{"compound": "Pt6TaSc", "space_group": "P4/mmm", "method": "r2SCAN meta-GGA", "CIELAB lightness L*": 81, "CIELAB a*": 0.00, "yellowness (b*)": -2, "chroma in the CIE L*a*b* colour space": 2}